LDA predicts that Sr2IrPtSi2 (space group P-4m2) has a DOS near E_F (about ±0.2 eV) of 0.335 states/eV per atom.
r2SCAN predicts that B2 rhodium aluminide ((111) in-plane biaxial strain of +1%) has a DOS near E_F (about ±0.2 eV) of 0.271 states/eV per atom, an average band velocity magnitude at E_F of 5.733 10⁵ m/s, a strain energy of 3.333 meV/atom and a direction-averaged in-plane stress σ_ip (positive for tension) of 3.962 GPa.
rev-vdW-DF2 gives TiAu2Zn (space group I4/mmm) (in the TiPd2Zn lattice) a DOS near E_F (about ±0.2 eV) of 0.684 states/eV per atom and an average band velocity magnitude at E_F of 3.295 10⁵ m/s.
vdW-DF3-opt1 gives T′-lanthanum cuprate a DOS near E_F (about ±0.2 eV) of 0.131 states/eV per atom.
HSE06 gives Sc4AsSb2Bi (space group P2/m) a DOS near E_F (about ±0.2 eV) of 0.105 states/eV per atom, a polycrystalline shear modulus in the Voigt-Reuss-Hill approximation of 43.42 GPa, a VRH Young's modulus of 109.0 GPa, a ν_H of 0.255, a polycrystalline longitudinal elastic wave velocity v_l of 4.684 km s⁻¹ and a polycrystalline shear wave velocity of 2.688 km s⁻¹.
HSE12s gives Pt4Ni3Ga (space group I4/mmm) a DOS near E_F (about ±0.2 eV) of 0.202 states/eV per atom, a spin polarisation of the electronic states near the Fermi level of -7.58 % and a maximum local spin moment of 1.518 Bohr magnetons.
r2SCAN+SOC gives the (100) surface of ZrIn2Ga (space group I4/mmm) (film 4.1 angstroms in thickness) (remark: doubtful) a DOS near E_F (about ±0.2 eV) of 0.824 states/eV per atom.
BLYP gives SrRhO3 (space group Imma) a DOS near E_F (about ±0.2 eV) of 0.663 states/eV per atom, a spin polarisation of the electronic states near the Fermi level of -47.57 % and a maximum local spin moment of 0.538 Bohr magnetons.